Computed values

Li4MoB4 in P-3m1 | r²SCAN | conventional cell volume (Z = 1) 113.4 Å³ | volume per atom 12.60 Å³
YPtSbO6 in P312 | PBEsol | conventional cell volume 114.0 Å³ | number of atoms in the cell 9
PtInTe in R-3m | r2SCAN+rVV10 | conventional cell volume (hexagonal axes) 439.9 Å³ | number of atoms in the cell 18
TaVO5 in P2_1/m | r²SCAN | conventional cell volume 180.7 Å³ | number of formula units Z 2
Tl4Cu6O5 in P31c | r2SCAN+U | conventional cell volume (Z = 2) 513.3 Å³ | volume per atom 17.11 Å³
IrNi5 in P-62m | PBEsol | conventional cell volume (Z = 1) 66.74 Å³ | volume per atom 11.12 Å³
Fe4Pd2PtNi in C2/m | EAM (force field) | conventional cell volume 202.9 Å³ | number of atoms in the cell 16
CaCu3Pt4O12 in Im-3 | MACE-MPA-0 (machine-learned potential) | conventional cell volume (Z = 2) 441.5 Å³
CdHfMoO6 in P312 | PET-MAD-S 1.6 (machine-learned potential) | conventional cell volume (Z = 1) 114.6 Å³
lead metastannate (PbSnO3) in P4mm | PBEsol | conventional cell volume 68.26 Å³ | number of formula units Z 1
K4(H3PO4)(HSO4)2(SO4) in P1 | r²SCAN | conventional cell volume (29 atoms) 386.9 Å³ | volume per atom 13.34 Å³
NaLaZr2O6 in R3 | r2SCAN-L | conventional cell volume (hexagonal axes, Z = 3) 407.9 Å³
BaCu3Zn9 in C2/m | r²SCAN | conventional cell volume 412.6 Å³ | number of formula units Z 2
R-Nb2O5 in C2/m | rVV10 | conventional cell volume 201.7 Å³ | number of formula units Z 2 | volume per atom 14.41 Å³
InGa4AlN6 in Pmm2 | r²SCAN | conventional cell volume 142.1 Å³ | number of formula units Z 1
MgTi2Ir2 in P4/mbm | r²SCAN | conventional cell volume (Z = 2) 163.5 Å³